| crystal | symmetry | theory | mean electron mass [m_e] |
|---|---|---|---|
| CaCu₂Si₈O₂₀ | P-42₁c, no. 114 | r2SCAN | 40.00 |